Calculated properties

MoNbTi2S8 [Pmm2]; rev-vdW-DF2 (remark: doubtful); k (589 nm) 0.936